First-principles data

Q: What does r2SCAN+rVV10 give for CrSc3Na4Te8 (space group R-3m)?
A: The scandium electric field gradient (V_zz) is 0.48 ×10²¹ V/m², the EFG asymmetry parameter η at the Sc site is 0.30, the Sc NQCC (absolute value) is 2.57 MHz, the frequency of the uppermost Sc NQR line is 0.545 MHz, the chromium electric field gradient (V_zz) is -0.40 ×10²¹ V/m² and the EFG asymmetry parameter η at the Cr site is 0.07.

Q: What does r2SCAN+U+rVV10 give for TiPuBr6 (space group C2/m)?
A: The titanium electric field gradient (V_zz) is 8.94 ×10²¹ V/m², the EFG asymmetry parameter η at the Ti site is 0.06, the Ti NQCC (absolute value) is 53.4 MHz and the frequency of the uppermost Ti NQR line is 11.4 MHz.

Q: What does r2SCAN+rVV10 give for AuPd3Ba8 (space group R-3m)?
A: The palladium electric field gradient (V_zz) is -1.86 ×10²¹ V/m², the EFG asymmetry parameter η at the Pd site is 0.91, the Pd NQCC (absolute value) is 29.7 MHz and the frequency of the uppermost Pd NQR line is 7.97 MHz.

Q: What does r2SCAN+rVV10 give for ZrAg2BaS4 (space group I222)?
A: The silver electric field gradient (V_zz) is -14.5 ×10²¹ V/m², the EFG asymmetry parameter η at the Ag site is 0.36, the barium electric field gradient (V_zz) is -3.66 ×10²¹ V/m², the EFG asymmetry parameter η at the Ba site is 0.83, the Ba NQCC (absolute value) is 20.9 MHz and the frequency of the uppermost Ba NQR line is 11.6 MHz.